Compound; Space group; Theory; Result
CoRuZnGa; I-4m2; DFT-r2SCAN; "interband ε2 (0.5 eV) 41; interband ε2 (0.75 eV) 35; interband ε2 (1 eV) 35; interband ε2 (1.25 eV) 32; interband ε2 (1.5 eV) 27; interband ε2 (2 eV) 18"
IrY2Zn; Fm-3m; DFT-r2SCAN; "interband ε2 (3 eV) 12; interband ε2 (5 eV) 14"
As2CoU; P4/nmm; DFT-r2SCAN; "interband ε2 (3 eV) 16; interband ε2 (5 eV) 9.5"
GaMg2Sr; P4/nmm; DFT-r2SCAN; "interband ε2 (0.5 eV) 23; interband ε2 (0.75 eV) 26; interband ε2 (1 eV) 43; interband ε2 (1.25 eV) 41; interband ε2 (1.5 eV) 37; interband ε2 (2 eV) 19"
GeSnY2Zn; Pmmn; DFT-r2SCAN; "interband ε2 (0.5 eV) 32; interband ε2 (0.75 eV) 20; interband ε2 (1 eV) 21; interband ε2 (1.25 eV) 23; interband ε2 (1.5 eV) 23; interband ε2 (2 eV) 19"
AuMg6Pt2; P-3m1; DFT-r2SCAN; "interband ε2 (0.5 eV) 70; interband ε2 (0.75 eV) 47; interband ε2 (1 eV) 41; interband ε2 (1.25 eV) 34; interband ε2 (1.5 eV) 26; interband ε2 (2 eV) 13"
Ca3Ir8La; P3m1; DFT-r2SCAN; "interband ε2 (0.5 eV) 41; interband ε2 (0.75 eV) 44; interband ε2 (1 eV) 47; interband ε2 (1.25 eV) 51; interband ε2 (1.5 eV) 38; interband ε2 (2 eV) 28"
Ga4Ge2Mg3; P-62m; DFT-r2SCAN; "interband ε2 (0.5 eV) 71; interband ε2 (0.75 eV) 28; interband ε2 (1 eV) 31; interband ε2 (1.25 eV) 31; interband ε2 (1.5 eV) 41; interband ε2 (2 eV) 47"
C2GaHf4Mg; P-6m2; DFT-r2SCAN; "interband ε2 (0.5 eV) 34; interband ε2 (0.75 eV) 34; interband ε2 (1 eV) 24; interband ε2 (1.25 eV) 18; interband ε2 (1.5 eV) 19; interband ε2 (2 eV) 12"
Au3In4; C2/m; DFT-r2SCAN; "interband ε2 (0.5 eV) 62; interband ε2 (0.75 eV) 32; interband ε2 (1 eV) 30; interband ε2 (1.25 eV) 33; interband ε2 (1.5 eV) 26; interband ε2 (2 eV) 25"
HfN4Ti4; I4/m; DFT-r2SCAN; "interband ε2 (3 eV) 7.7; interband ε2 (5 eV) 5.8"
Ba4Au2In; Cmmm; DFT-r2SCAN; "interband ε2 (3 eV) 4.5; interband ε2 (5 eV) 3.9"
CrMn2Ni9; P4/mmm; DFT-r2SCAN; "interband ε2 (3 eV) 21; interband ε2 (5 eV) 5.2"
HgO4Tl8; C2/m; r²SCAN+rVV10; "interband ε2 (3 eV) 7.9; interband ε2 (5 eV) 6.5"
AuC2SbSc4; P-6m2; DFT-r2SCAN; "interband ε2 (3 eV) 11; interband ε2 (5 eV) 6.7"
ZrCu6In6; Immm; DFT-r2SCAN; "interband ε2 (3 eV) 22; interband ε2 (5 eV) 6.8"
HfZr3Ni2; Fmm2; DFT-r2SCAN; "interband ε2 (3 eV) 14; interband ε2 (5 eV) 7.2"
Y6MgIn; P4/mmm; DFT-r2SCAN; "interband ε2 (0.5 eV) 52; interband ε2 (0.75 eV) 42; interband ε2 (1 eV) 34; interband ε2 (1.25 eV) 28; interband ε2 (1.5 eV) 24; interband ε2 (2 eV) 13"
Au9Bi2La; R-3m; DFT-r2SCAN; "interband ε2 (3 eV) 16; interband ε2 (5 eV) 6.5"
CuMg3Ni2; Cmmm; DFT-r2SCAN; "interband ε2 (3 eV) 11; interband ε2 (5 eV) 4.1"
B4Ir5Sc2; Fmmm; DFT-r2SCAN; "interband ε2 (0.5 eV) 15; interband ε2 (0.75 eV) 12; interband ε2 (1 eV) 25; interband ε2 (1.25 eV) 21; interband ε2 (1.5 eV) 19; interband ε2 (2 eV) 26"
Ge6Ta2W; C222; DFT-r2SCAN; "interband ε2 (3 eV) 25; interband ε2 (5 eV) 18"
YNiAl4Ge2; R-3m; DFT-r2SCAN; "interband ε2 (0.5 eV) 20; interband ε2 (0.75 eV) 27; interband ε2 (1 eV) 18; interband ε2 (1.25 eV) 15; interband ε2 (1.5 eV) 14; interband ε2 (2 eV) 21"
Ni4GaB; Immm; DFT-r2SCAN; "interband ε2 (0.5 eV) 99; interband ε2 (0.75 eV) 65; interband ε2 (1 eV) 42; interband ε2 (1.25 eV) 34; interband ε2 (1.5 eV) 25; interband ε2 (2 eV) 15"
Ga4Mg3Pd2; C2/m; DFT-r2SCAN; "interband ε2 (3 eV) 13; interband ε2 (5 eV) 5.3"
Ca2Ga3Ru2; C2/m; DFT-r2SCAN; "interband ε2 (3 eV) 9.7; interband ε2 (5 eV) 6.2"
Al2GaNi6; P-3m1; DFT-r2SCAN; "interband ε2 (3 eV) 7.4; interband ε2 (5 eV) 12"
H2LaRh; P4/mmm; DFT-r2SCAN; "interband ε2 (3 eV) 9.3; interband ε2 (5 eV) 6.4"
Ca2Ga3Ir2Zn; Cm; DFT-r2SCAN; "interband ε2 (3 eV) 9.2; interband ε2 (5 eV) 4.6"
AlGe2Y2; Immm; DFT-r2SCAN; "interband ε2 (3 eV) 15; interband ε2 (5 eV) 9.9"
Pt4Sc5Sn; P4/mmm; DFT-r2SCAN; "interband ε2 (0.5 eV) 63; interband ε2 (0.75 eV) 50; interband ε2 (1 eV) 30; interband ε2 (1.25 eV) 20; interband ε2 (1.5 eV) 16; interband ε2 (2 eV) 10"
Ca12Zn6Ga; Im-3; DFT-r2SCAN; "interband ε2 (0.5 eV) 105; interband ε2 (0.75 eV) 43; interband ε2 (1 eV) 31; interband ε2 (1.25 eV) 27; interband ε2 (1.5 eV) 21; interband ε2 (2 eV) 9.1"